DFT results

Crystal, Functional, Remark, Result, observed
Ta(110) contact on InN(101̄0), r2SCAN+rVV10 with HSE06 band edges, this method failed a lab check: a barrier's change between two metals on one substrate, Φ_Bn -0.635 eV; Φ_Bp 1.32 eV, -
CoAl/AlN(0001) interface, r2SCAN with HSE06 band edges, this method failed its lab check, Φ_Bn 2.43 eV; Φ_Bp 3.18 eV, -
HfTe₂(0001) contact on In₂Ge₂O₇(110), r2SCAN+rVV10 with HSE06 band edges, this method failed a lab check: a barrier's change between two metals on one substrate, Φ_Bn 0.63 eV; Φ_Bp 3.25 eV, -
fcc Co(111) contact on HgCdTe₂(100) [zincblende (110)], r2SCAN+rVV10 with HSE06 band edges, this method failed a lab check: a barrier's change between two metals on one substrate, Φ_Bn -0.46 eV; Φ_Bp 0.89 eV, -
PtSi/InAs(110) interface, r2SCAN with HSE06 band edges, this method failed a lab check: a barrier's change between two contacts on one III–V crystal; this method failed a lab check: a barrier's change between two nitrides or other such compounds on Si or Ge, Φ_Bn -0.585 eV; Φ_Bp 0.834 eV, -
Rh(111) deposited on TiO₂(110) (brookite type), r2SCAN+rVV10 with HSE06 band edges, -, Φ_Bn 0.651 eV, "Rh on TiO2 (rutile): Schottky barrier for electrons 0 eV (n-type, in hydrogen atmosphere)"
NbAs(001) contact on rhombohedral GeTe(112̄0), r2SCAN+rVV10 with HSE06 band edges, this method failed a lab check: a barrier's change between two metals on one substrate, Φ_Bn 0.66 eV, -
TiAl₃(112) contact on BaSnF₆(101̄0), r2SCAN+rVV10 with HSE06 band edges, this method failed a lab check: a barrier's change between two metals on one substrate, Φ_Bn 1.30 eV; Φ_Bp 6.45 eV, -
V2Ga5 on AlN(0001), r2SCAN with HSE06 band edges, this method failed its lab check, Φ_Bn 2.75 eV; Φ_Bp 2.86 eV, -
Pt₅Ga₃/diamond(110) interface, r2SCAN with HSE06 band edges, this method failed its lab check, Φ_Bn 4.18 eV; Φ_Bp 1.12 eV, -
ScAs on CdTe(001), r2SCAN with HSE06 band edges, this method failed a lab check: a barrier's change between two contacts on one III–V crystal; this method failed a lab check: a barrier's change between two nitrides or other such compounds on Si or Ge, Φ_Bn 1.00 eV; Φ_Bp 0.25 eV, -
CuAl₂/GaAs(110) interface, r2SCAN with HSE06 band edges, this method failed its lab check, Φ_Bn 0.63 eV; Φ_Bp 0.60 eV, -